Computed values

BaGaGeH in P3m1 by PBEsol => cell volume 81.77 Å³, number of atoms in the cell 4
La3CoGe3 in C2/m by r2SCAN => cell volume 685.7 Å³, number of formula units Z 4, volume per atom 24.49 Å³
PtSnTe3S in P3m1 by r²SCAN+D3(BJ) => cell volume (6 atoms) 157.1 Å³
BaO in P42/mnm by LDA => cell volume 206.0 Å³, number of formula units Z 4
Ca3V2O8 in C2/m by r2SCAN => cell volume (Z = 2) 336.4 Å³
BaSrMg12Zn8 in P-6m2 by HSEsol => cell volume 472.3 Å³, number of atoms in the cell 22
InI2 in Pnna by HSE06+D3 => cell volume (Z = 8) 972.5 Å³, volume per atom 40.52 Å³
NaAuSe in Cmme by PBEsol => cell volume (12 atoms) 309.4 Å³